Computed values

fluorite-type CaF2, diffusion of interstitial boron, -1 charge state, unpaired electrons: 2 by RPA+ on r2SCAN's orbitals (remark: this method missed its lab check) → 3D migration barrier 0.91 eV
orthorhombic Ni3GeS in Pmc21 by r²SCAN → free-carrier plasma frequency 2.88 eV, vF,rms 2.99 ×10⁵ m/s, product of resistivity and mean free path 18.6 ×10⁻¹⁶ Ω m², minimum plasma frequency 2.08 eV, largest intraband plasma frequency 3.60 eV, product of resistivity and electron mean free path along the most favourable axis 12.1 ×10⁻¹⁶ Ω m²
trigonal SrTiTeO6 in P-31c by r²SCAN → rms thermal displacement of O atoms parallel to c at 298 K 0.094 Å, rms thermal displacement of O atoms normal to the c axis at 298 K 0.090 Å
SrCa2Pd in Pnma by r²SCAN → reflectivity at 450 nm 46 %, reflectivity at 550 nm 62 %, reflectivity at 633 nm 69 %, reflectivity at 650 nm 70 %
orthorhombic MgCd2S3 in Cmc21 by r²SCAN → maximum thickness-shear-mode (TSM) coupling coefficient k² 6.0 %, largest effective transverse piezoelectric coefficient of a clamped film 0.47 C/m2, maximum piezoelectric energy-harvesting figure of merit (FOM) 2.9 GPa
tetragonal Cr3GaN in P-4m2 by r²SCAN → average Bader charge of Cr 0.80 e, average Bader charge of Ga -0.69 e, average Bader charge of N -1.73 e
orthorhombic AgC2N3 in Pnma, substitutional arsenic impurity at the carbon site (site 2 of 2), 1/16 substitution by OFR2 (remark: doubtful: it includes the strain energy of another functional's geometry) → substitution energy 1.85 eV
monoclinic K2Sr2PuO6 in C2/m by r²SCAN → effective valence band density of states (300 K) 8.6e+20 cm⁻³, energy separation to the next valence band of the same spin 0.83 eV, absolute VBM↑–VBM↓ separation 1.43 eV
tetragonal ordered In0.5Al0.5P in P-4m2 by r²SCAN → maximum thickness-shear-mode (TSM) coupling coefficient k² 0.0 %, largest effective transverse piezoelectric coefficient of a clamped film 0.03 C/m2, maximum piezoelectric energy-harvesting figure of merit (FOM) 0 GPa
monoclinic Ac2Cu2O5 in C2/m by r2SCAN+U → average Bader charge of Cu 1.01 e, average Bader charge of Ac 2.27 e, average Bader charge of O -1.31 e
B3AlP3As in Amm2, at 4.5 GPa by r²SCAN (remark: without LO-TO splitting) → ω_max(Γ) 727 1/cm
orthorhombic CaPtOF2 in Pmm2 by r²SCAN → magnetic moment per atom 0.01 μ_B/atom
LaRuBiO6 in P312 by r²SCAN → largest on-site spin moment 1.462 μ_B
tetragonal La2Pt6SiB in I4mm by r²SCAN → formation energy from the elements -1.06 eV/atom
triclinic HgVO3 in P-1 by r2SCAN with spin–orbit coupling → spin splitting of the valence band 0.00 meV, spin-splitting coefficient αVB 0.00 eV Å, magnitude of the conduction-band spin splitting 0.00 meV, conduction-band spin-splitting constant α 0.00 eV Å
tetragonal CsK2PdF5 in P4/mbm, negative charge carriers (e⁻) by HSE06 with spin–orbit coupling (remark: The electrons are so heavy that they may hop rather than move in bands, which the calculation assumes) → Seebeck coefficient S at T = 600 K and doping concentration 1e+18 cm⁻³ -810 uV/K, Seebeck coefficient S at T = 600 K and doping concentration 1e+19 cm⁻³ -611 uV/K, Seebeck coefficient S at T = 600 K and doping concentration 1e+20 cm⁻³ -412 uV/K, Seebeck coefficient S at T = 600 K and doping concentration 1e+21 cm⁻³ -207 uV/K